First-principles data

## monoclinic La4Y11S22 (space group C2/m)
r²SCAN+rVV10 results
unit cell volume (74 atoms): 1780 Å³

## triclinic La2YScO6 (space group P1)
HSE06 results
unit cell volume: 311.4 Å³
number of formula units Z: 2

## orthorhombic BiMgO(BO3) (space group Pbcn)
r²SCAN+rVV10 results
unit cell volume: 703.4 Å³
number of formula units Z: 8
volume per atom: 12.56 Å³

## spinel CdAl2O4
MACE-MPA-0 (machine-learned potential) results
unit cell volume: 604.4 Å³
number of atoms in the cell: 56
volume per atom: 10.79 Å³

## ZnNiFe4O8 (space group R3m)
PBEsol results
remark: doubtful: the cells may be in different spin or electronic states, so their differences needn't come from the stated change
unit cell volume (hexagonal axes): 398.2 Å³
number of atoms in the cell: 42

## chalcopyrite CuGaS2
HSE06 results
unit cell volume (16 atoms): 302.3 Å³

## monoclinic BaV3O8 (space group P21/m)
HSE06 results
unit cell volume: 326.6 Å³
number of atoms in the cell: 24

## tetragonal Au5Al3 (space group P4/mmm)
MS-B86bl results
unit cell volume: 129.3 Å³
number of atoms in the cell: 8

## tetragonal InN3 (space group I4/mcm)
r²SCAN results
unit cell volume: 267.7 Å³
number of atoms in the cell: 16
volume per atom: 16.73 Å³

## monoclinic Cu2CoSe3 (space group Cc)
r²SCAN+rVV10 results
unit cell volume (Z = 4): 478.1 Å³

## inverse Heusler Fe2NiAl
PBE results
unit cell volume: 188.8 Å³
number of atoms in the cell: 16

## Gd2Co7-type Y2Ni7
r²SCAN results
unit cell volume (hexagonal axes): 745.7 Å³
number of atoms in the cell: 54
volume per atom: 13.81 Å³

## cubic Cs2CuF6 (space group Fm-3m)
vdW-DF-cx results
unit cell volume (36 atoms): 656.1 Å³

## AgNCO (space group Cmcm)
HSE06+D3 results
remark: doubtful: it relaxed to a cell whose proportions differ from the given one's by over 8%
unit cell volume (Z = 4): 254.3 Å³
volume per atom: 15.89 Å³

## monoclinic La4GaPS2 (space group P2/m)
HISS+SOC results
unit cell volume (8 atoms): 220.1 Å³

## tetragonal Ge5C (space group I-4m2)
OFR2 results
unit cell volume: 223.8 Å³
number of atoms in the cell: 12

## monoclinic VO3 (space group C2/m)
r²SCAN+rVV10 results
unit cell volume (Z = 8): 435.5 Å³

## tetragonal V2Ru4CuGe (space group P4/mmm)
r²SCAN results
unit cell volume (8 atoms): 105.0 Å³

## triclinic Ge2Sb2Te5 (space group P1)
PBEsol results
unit cell volume: 269.9 Å³
number of formula units Z: 1

## trigonal AlSiTe3 (space group P-31m)
r²SCAN+rVV10 results
unit cell volume (Z = 2): 291.6 Å³

## BaSrF2Br2 (space group P4mm)
MS1 results
unit cell volume: 145.9 Å³
number of formula units Z: 1

## orthorhombic Ta4Ru2CoCu (space group Amm2)
PBEsol results
unit cell volume: 237.5 Å³
number of formula units Z: 2

## In2Al3PSb4 (space group R3m)
PW91 results
unit cell volume (hexagonal axes): 926.2 Å³
number of formula units Z: 3

## tetragonal TaW2Mo5 (space group I4/mmm)
EAM (force field) results
unit cell volume: 256.0 Å³
number of atoms in the cell: 16